formula; functional; remark; Schottky barrier to the conduction band [eV]; Schottky barrier to the valence band [eV]
GdSb(100) contact on ZrS2(0001); r2SCAN+rVV10 with HSE06 band edges; "this method failed a lab check: a barrier's change between two metals on one substrate; 4f levels left out"; 0.22; 1.45
Al(100) contact on Ag3PO4(100); r2SCAN+rVV10 with HSE06 band edges; this method failed a lab check: a barrier's change between two metals on one substrate; 0.0468; 1.72
P-3m1 ZrTe2(0001) on P4mm BaTiO3(100); r2SCAN+rVV10 with HSE06 band edges; this method failed a lab check: a barrier's change between two metals on one substrate; 2.63; 0.65
TaRu on 4H-SiC(000-1); r2SCAN with HSE06 band edges; this method failed its lab check; 1.13; 2.01
Pd2Si on AlN(0001); r2SCAN with HSE06 band edges; this method failed its lab check; 2.70; 2.91
YPt3/AlSb(001); r2SCAN with HSE06 band edges; this method failed its lab check; 0.80; 0.77
Tb on CdS(0001); r2SCAN with HSE06 band edges; "this method failed a lab check: a barrier's change between two contacts on one III–V crystal; this method failed a lab check: a barrier's change between two nitrides or other such compounds on Si or Ge; 4f levels left out"; -0.31; 2.47
Nb(110) contact on rhombohedral LaAlO3(10-14); r2SCAN+rVV10 with HSE06 band edges; this method failed a lab check: a barrier's change between two metals on one substrate; 1.02; 4.22
PtSb(10-11) contact on Ba2PdF6(100); r2SCAN+rVV10 with HSE06 band edges; this method failed a lab check: a barrier's change between two metals on one substrate; 0.99; 3.03
Ni3Ge/6H-SiC(000-1); r2SCAN with HSE06 band edges; this method failed its lab check; 0.77; 2.14
ZrB2 on CdZnTe2(110); r2SCAN with HSE06 band edges; "this method failed a lab check: a barrier's change between two contacts on one III–V crystal; this method failed a lab check: a barrier's change between two nitrides or other such compounds on Si or Ge"; 0.42; 1.06